Calculated properties

r2SCAN gives Ca5Ag5Zn2 (C2/m) an energy above the ground-state hull of 48 meV per atom, a crystal binding energy relative to isolated atoms of 2.56 eV atom⁻¹, a DOS(E$_{F}$) of 0.51 per eV per atom, a γ$_{band}$ of 14.5 mJ/(mol K²) and a theoretical density of 4.87 g/cc.
r2SCAN gives TaRu2Zn (Fm-3m) an energy above the ground-state hull of 8 meV per atom, a crystal binding energy relative to isolated atoms of 5.90 eV atom⁻¹, a DOS(E$_{F}$) of 0.83 per eV per atom, a γ$_{band}$ of 7.84 mJ/(mol K²), a theoretical density of 12.86 g/cc and a formation energy per atom including spin-orbit coupling of -0.403 eV atom⁻¹.
r2SCAN predicts that AgZn$_{2}$Ga$_{8}$ (C2/m, monoclinic) has an energy above the ground-state hull of 109 meV per atom, a crystal binding energy relative to isolated atoms of 2.50 eV atom⁻¹, a DOS(E$_{F}$) of 0.27 per eV per atom, a γ$_{band}$ of 7.0 mJ/(mol K²) and a theoretical density of 6.46 g/cc.
r2SCAN predicts that ErGa6 (P4/nbm) has an energy above the ground-state hull of 0.0 meV per atom, a DOS(E$_{F}$) of 0.16 per eV per atom, a γ$_{band}$ of 2.59 mJ/(mol K²) and a theoretical density of 7.49 g/cc.
r2SCAN predicts that Pt$_{12}$AlSn$_{3}$ (P4/mmm, tetragonal) has an energy above the ground-state hull of 0.0 meV per atom, a crystal binding energy relative to isolated atoms of 5.58 eV atom⁻¹, a DOS(E$_{F}$) of 0.34 per eV per atom, a γ$_{band}$ of 13.0 mJ/(mol K²), a theoretical density of 17.77 g/cc and a formation energy per atom including spin-orbit coupling of -0.442 eV atom⁻¹.
r2SCAN gives Ca5Ag3 (P63/mcm) an energy above the ground-state hull of 34 meV per atom, a crystal binding energy relative to isolated atoms of 2.60 eV atom⁻¹, a DOS(E$_{F}$) of 0.61 per eV per atom, a γ$_{band}$ of 11.52 mJ/(mol K²) and a theoretical density of 3.66 g/cc.
r2SCAN+U gives LiAc$_{3}$Fe$_{2}$O$_{9}$ (P$\bar{3}$m1, trigonal) an energy above the ground-state hull of 29 meV per atom, a DOS(E$_{F}$) of 0.08 per eV per atom, a γ$_{band}$ of 3.0 mJ/(mol K²), a theoretical density of 8.62 g/cc and a formation energy per atom including spin-orbit coupling of -2.764 eV atom⁻¹.
r2SCAN gives Ti$_{4}$Nb$_{2}$Ge$_{3}$N$_{3}$ (C2/c, monoclinic) an energy above the ground-state hull of 125 meV per atom, a crystal binding energy relative to isolated atoms of 5.92 eV atom⁻¹, a DOS(E$_{F}$) of 0.48 per eV per atom, a γ$_{band}$ of 13.4 mJ/(mol K²) and a theoretical density of 6.65 g/cc.
r2SCAN predicts that Eu$_{5}$Pd$_{2}$ (C2/c, monoclinic) has an energy above the ground-state hull of 0.0 meV per atom, a crystal binding energy relative to isolated atoms of 3.20 eV atom⁻¹, a DOS(E$_{F}$) of 0.81 per eV per atom, a γ$_{band}$ of 13.30 mJ/(mol K²) and a theoretical density of 7.28 g/cc.
r2SCAN predicts that LaMgAl (Imma, orthorhombic) has an energy above the ground-state hull of 4 meV per atom, a crystal binding energy relative to isolated atoms of 3.43 eV atom⁻¹, a DOS(E$_{F}$) of 0.48 per eV per atom, a γ$_{band}$ of 3.36 mJ/(mol K²) and a theoretical density of 4.24 g/cc.
r2SCAN gives Zr$_{2}$RhAl$_{3}$ (R$\bar{3}$m, rhombohedral) an energy above the ground-state hull of 8 meV per atom, a crystal binding energy relative to isolated atoms of 5.38 eV atom⁻¹, a DOS(E$_{F}$) of 0.72 per eV per atom, a γ$_{band}$ of 10.20 mJ/(mol K²) and a theoretical density of 5.94 g/cc.
r2SCAN predicts that NbCo$_{2}$B$_{2}$ (P2$_{1}$/m, monoclinic) has an energy above the ground-state hull of 69 meV per atom, a crystal binding energy relative to isolated atoms of 6.08 eV atom⁻¹, a DOS(E$_{F}$) of 0.44 per eV per atom, a γ$_{band}$ of 5.15 mJ/(mol K²) and a theoretical density of 8.00 g/cc.
r2SCAN gives Au$_{2}$Si (Fm$\bar{3}$m, cubic) an energy above the ground-state hull of 63 meV per atom, a crystal binding energy relative to isolated atoms of 3.79 eV atom⁻¹, a DOS(E$_{F}$) of 0.35 per eV per atom, a γ$_{band}$ of 2.46 mJ/(mol K²), a theoretical density of 13.07 g/cc and a formation energy per atom including spin-orbit coupling of 0.030 eV atom⁻¹.
r2SCAN predicts that Y$_{3}$Zn$_{4}$Al$_{7}$ (C2/m, monoclinic) has an energy above the ground-state hull of 17 meV per atom, a crystal binding energy relative to isolated atoms of 3.55 eV atom⁻¹, a DOS(E$_{F}$) of 0.38 per eV per atom, a γ$_{band}$ of 12.5 mJ/(mol K²) and a theoretical density of 4.63 g/cc.
r2SCAN+rVV10 gives Na$_{3}$Th$_{2}$PaTe$_{6}$ (C2/m, monoclinic) an energy above the ground-state hull of 55 meV per atom, a crystal binding energy relative to isolated atoms of 4.38 eV atom⁻¹, a DOS(E$_{F}$) of 0.35 per eV per atom, a γ$_{band}$ of 9.8 mJ/(mol K²), a theoretical density of 6.64 g/cc and a formation energy per atom including spin-orbit coupling of -1.208 eV atom⁻¹.
r2SCAN+rVV10 predicts that Ba2CaSn2Sb4 (C2/m) has an energy above the ground-state hull of 56 meV per atom, a crystal binding energy relative to isolated atoms of 3.53 eV atom⁻¹, a DOS(E$_{F}$) of 0.30 per eV per atom, a γ$_{band}$ of 6.48 mJ/(mol K²), a theoretical density of 5.67 g/cc and a formation energy per atom including spin-orbit coupling of -0.774 eV atom⁻¹.
r2SCAN+rVV10 predicts that CaTeSe2 (P4/mmm) has an energy above the ground-state hull of 99 meV per atom, a crystal binding energy relative to isolated atoms of 3.61 eV atom⁻¹, a DOS(E$_{F}$) of 0.27 per eV per atom, a γ$_{band}$ of 2.56 mJ/(mol K²), a theoretical density of 5.07 g/cc and a formation energy per atom including spin-orbit coupling of -1.078 eV atom⁻¹.
r2SCAN gives CaAg$_{2}$Ga$_{4}$ (C2/m, monoclinic) an energy above the ground-state hull of 112 meV per atom, a crystal binding energy relative to isolated atoms of 2.93 eV atom⁻¹, a DOS(E$_{F}$) of 0.35 per eV per atom, a γ$_{band}$ of 5.81 mJ/(mol K²) and a theoretical density of 6.62 g/cc.
r2SCAN gives TbFe4Al9Si6 (P42/nmc) an energy above the ground-state hull of 0.0 meV per atom, a DOS(E$_{F}$) of 0.05 per eV per atom, a γ$_{band}$ of 2.2 mJ/(mol K²) and a theoretical density of 4.73 g/cc.
r2SCAN gives LaMgAu4Sn2 (R-3m) an energy above the ground-state hull of 44 meV per atom, a crystal binding energy relative to isolated atoms of 3.79 eV atom⁻¹, a DOS(E$_{F}$) of 0.32 per eV per atom, a γ$_{band}$ of 6.00 mJ/(mol K²), a theoretical density of 11.39 g/cc and a formation energy per atom including spin-orbit coupling of -0.557 eV atom⁻¹.
r2SCAN gives MgGa4 (Imma) an energy above the ground-state hull of 97 meV per atom, a crystal binding energy relative to isolated atoms of 2.61 eV atom⁻¹, a DOS(E$_{F}$) of 0.37 per eV per atom, a γ$_{band}$ of 4.30 mJ/(mol K²) and a theoretical density of 5.59 g/cc.
r2SCAN gives Au$_{3}$Zn$_{2}$ (Fdd2, orthorhombic) an energy above the ground-state hull of 5 meV per atom, a crystal binding energy relative to isolated atoms of 2.84 eV atom⁻¹, a DOS(E$_{F}$) of 0.22 per eV per atom, a γ$_{band}$ of 2.55 mJ/(mol K²), a theoretical density of 14.85 g/cc and a formation energy per atom including spin-orbit coupling of -0.205 eV atom⁻¹.
r2SCAN predicts that La$_{2}$Ga$_{3}$Si (P$\bar{6}$m2, hexagonal) has an energy above the ground-state hull of 13 meV per atom, a crystal binding energy relative to isolated atoms of 4.32 eV atom⁻¹, a DOS(E$_{F}$) of 0.37 per eV per atom, a γ$_{band}$ of 5.28 mJ/(mol K²) and a theoretical density of 6.15 g/cc.
r2SCAN predicts that Zr$_{4}$SnS$_{8}$ (R$\bar{3}$m, rhombohedral) has an energy above the ground-state hull of 65 meV per atom, a crystal binding energy relative to isolated atoms of 5.41 eV atom⁻¹, a DOS(E$_{F}$) of 0.40 per eV per atom, a γ$_{band}$ of 12.2 mJ/(mol K²), a theoretical density of 3.91 g/cc and a formation energy per atom including spin-orbit coupling of -1.588 eV atom⁻¹.